According to r2SCAN+rVV10 with HSE06 band edges, TiN (100) (Fm-3m) on a SrTiO3 (100) (Pm-3m) substrate (remark: this method failed a lab check: a barrier's change between two metals on one substrate) has a φBn of 0.118 eV and a φBp of 3.22 eV. At the r2SCAN+rVV10 level, SnTe2 [P2_1/m] shows an average Sn Bader charge of 0.69 e and an average Te Bader charge of -0.34 e.